Calculated properties

crystal	symmetry	case	method	γ_surf [J m-2]
Ba2BiInSe5	No. 36	(1 0 0)-oriented surface, outermost layer half a layer of Ba2BiInSe5, subsurface Ba2BiInSe5	r2SCAN+rVV10	0.7
Ac3Se2Sn	No. 15	(1 0 -1)-oriented surface	r2SCAN+rVV10	0.7
In2PtSc3	No. 164	(11-20)-oriented surface	r2SCAN meta-GGA	0.9
Rb4P2S6·6H2O	No. 14	(1 1 -1)-oriented surface, outermost layer 4 H (out of RbS2H4), subsurface O, O (out of RbO), Rb, Rb (out of RbO), RbS2 (out of RbS2H4) and H	r2SCAN meta-GGA	0.2